{"formula": "Au7Sn2Ge2", "sg": "C2/m", "xc": "r2SCAN", "unit cell volume [Å³]": 452.5, "number of atoms in the cell": 22, "volume per atom [Å³]": 20.57}